First-principles data

When TbGa2 (space group P6/mmm, no. 191) is calculated with PBEsol+U+SOC (remark: other calculations of this phase find no net moment), the net magnetic moment is 6.17 μB per formula unit.
When Hg2Mn3O8 (space group C2/m, no. 12) is calculated with PBE0 (remark: other calculations of this phase find no net moment), the magnetic moment per formula unit is 9.00 μB.